Computed values

monoclinic Ru2RhCo4 intermetallic (Cm) was studied in SevenNet-0 (machine-learned potential), where its volume of the conventional unit cell (14 atoms) equals 172.7 Å³. Within r2SCAN, cubic SrTiIrAl intermetallic (F-43m) is found to have a unit cell volume of 291.0 Å³, a number of atoms in the cell of 16 and a volume per atom of 18.19 Å³. Within PET-OMAD-S+D3(BJ) (machine-learned potential), rhombohedral Rb3K2AgBiSb (R3m) is found to have a cell volume (hexagonal axes) of 859.1 Å³, a number of formula units Z of 3 and a volume per atom of 35.80 Å³. Within PBEsol, rhombohedral Zr4CuAu3AlGa3 (R3m) is found to have a unit cell volume (hexagonal axes, Z = 3) of 701.4 Å³. Within r2SCAN+U, monoclinic Zn2Mn(PO4)2 (P21/c) is found to have a cell volume of 328.9 Å³ and a number of atoms in the cell of 26. orthorhombic In2Ga2P3Sb (Amm2) was studied in MACE-MPA-0 (machine-learned potential), where its cell volume equals 414.1 Å³ and its number of formula units Z equals 2. Within HSE06, tetragonal magnesium cadmium sulfide MgCdS2 (P41212) is found to have a volume of the unit cell of 402.6 Å³ and a number of formula units Z of 4. Within r2SCAN+rVV10, Bi2Se2S (R-3m) is found to have a cell volume (hexagonal axes, 15 atoms) of 420.9 Å³. tetragonal Co2PdPt5 intermetallic (I4/mmm) was studied in EAM (force field), where its unit cell volume equals 222.6 Å³, its number of formula units Z equals 2 and its volume per atom equals 13.91 Å³. Within LDA, tetragonal KBaSeBr (P4/mmm) is found to have a unit-cell volume (4 atoms) of 133.6 Å³ and a volume per atom of 33.41 Å³. MgHgZn2S4 (I-42m) was studied in r2SCAN, where its cell volume equals 348.5 Å³ and its number of formula units Z equals 2. monoclinic vanadium tin germanide V3Sn5Ge (C2) was studied in r2SCAN, where its unit-cell volume equals 340.2 Å³, its number of atoms in the cell equals 18 and its volume per atom equals 18.90 Å³. Within rev-vdW-DF2, Ta2NbRu (P4/mmm) is found to have a unit cell volume (Z = 1) of 66.37 Å³. Within LDA, scheelite strontium tungstate is found to have a unit cell volume (24 atoms) of 333.6 Å³. PbCdF6 (R-3) was studied in r2SCAN, where its volume of the conventional unit cell (hexagonal axes) equals 374.4 Å³, its number of atoms in the cell equals 24 and its volume per atom equals 15.60 Å³. Within PET-MAD-S 1.6 (machine-learned potential), monoclinic cesium indium selenide CsInSe2 (C2/c) is found to have a unit-cell volume (16 atoms) of 606.5 Å³ and a volume per atom of 37.91 Å³.